{"formula": "TiVSi", "sg": "P4/nmm, No. 129", "xc": "optB88-vdW", "volume [Å³ per atom]": 15}
{"formula": "Zr2RuPtSb2", "sg": "I-42d, No. 122", "xc": "r2SCAN meta-GGA", "volume [Å³ per atom]": 21}
{"formula": "Y6CAs2", "sg": "P21/c", "xc": "r2SCAN meta-GGA", "volume [Å³ per atom]": 25}
{"formula": "Ag2CuSn", "sg": "Fm-3m, No. 225", "xc": "r²SCAN+rVV10", "volume [Å³ per atom]": 17}
{"formula": "Ti3Si", "sg": "P42/n, No. 86", "xc": "r2SCAN meta-GGA", "volume [Å³ per atom]": 16}
{"formula": "Y2Fe7B3", "sg": "P6/mmm", "xc": "r2SCAN meta-GGA", "volume [Å³ per atom]": 13}
{"formula": "KIn2GaI4", "sg": "P2/m, No. 10", "xc": "r2SCAN meta-GGA", "volume [Å³ per atom]": 41}
{"formula": "Hf6RuSb2", "sg": "P-62m, No. 189", "xc": "r2SCAN meta-GGA", "volume [Å³ per atom]": 21}
{"formula": "Ba5Sr12ZnFe12N24", "sg": "P1, No. 1", "xc": "r2SCAN meta-GGA", "volume [Å³ per atom]": 19}
{"formula": "TaNb2VN4", "sg": "Pmm2", "case": "at 6 GPa", "xc": "LAK", "volume [Å³ per atom]": 10}
{"formula": "LiMnNp2O8", "sg": "Cmmm, No. 65", "xc": "r²SCAN+U", "volume [Å³ per atom]": 12}
{"formula": "Zr6ZnTe2", "sg": "P-62m, No. 189", "xc": "r2SCAN meta-GGA", "volume [Å³ per atom]": 22}